Simulation summary

MoScO4F in C2/m by DFT-r2SCAN → electron band mass 1.80 m_e